Calculated properties

According to r2SCAN+rVV10, F₆FeOV in No. 4 has a volume of the unit cell of 243.7 Å³ and a number of formula units Z of 2.

At the r2SCAN+rVV10 level, CdMg₂O₄Pb in No. 25 shows a volume of the unit cell of 127.8 Å³, a number of atoms in the cell of 8 and a volume per atom of 15.98 Å³.

According to r2SCAN+rVV10, FrPRa in No. 62 has a volume of the unit cell of 493.8 Å³ and a number of atoms in the cell of 12.

According to r2SCAN+D3(BJ), Cd₆O₈Zr in No. 225 has a volume of the unit cell of 819.7 Å³ and a number of formula units Z of 4.

According to r2SCAN, AgC₁₆Nb₈Ti₇ in No. 2 has a volume of the unit cell (Z = 1) of 348.2 Å³.

According to SevenNet-l3i5 (machine-learned potential), AgAl₃ in No. 139 has a volume of the unit cell of 136.7 Å³, a number of formula units Z of 2 and a volume per atom of 17.09 Å³.

According to SevenNet-0 (machine-learned potential), MnPtAgPb in F-43m has a volume of the unit cell of 302.3 Å³ and a number of formula units Z of 4.

At the r2SCAN0 level, B₃Ba₆BiS₁₂ in No. 14 shows a volume of the unit cell (88 atoms) of 2281 Å³.

According to r2SCAN+U, CrFeO₈Rb₄ in No. 31 has a volume of the unit cell of 514.6 Å³ and a number of formula units Z of 2.

According to r2SCAN, MgZnS2 in P3m1 has a volume of the unit cell of 84.26 Å³, a number of formula units Z of 1 and a volume per atom of 21.06 Å³.

According to LDA, CuMg₃N in No. 221 has a volume of the unit cell of 71.14 Å³ and a number of atoms in the cell of 5.

According to SevenNet-l3i5 (machine-learned potential), Ca₂O₆RuTi in No. 87 has a volume of the unit cell (20 atoms) of 231.6 Å³ and a volume per atom of 11.58 Å³.